DFT results

| Crystal | Symmetry | Theory | Smallest principal value of the conduction-band effective mass tensor [mₑ] | Maximum directional electron effective mass [mₑ] | Vertical energy gap from the conduction band edge to the next band up [eV] | Smallest splitting between the lowest and next conduction bands near the conduction band minimum [eV] | Absolute CBM offset between spin channels [eV] | Hole effective mass in the lightest direction [mₑ] |
|---|---|---|---|---|---|---|---|---|
| AlGaSi2As2 | P63mc | r²SCAN+rVV10 | 0.28 | 1.11 | 0.10 | 0.00 | 0.00 | 0.58 |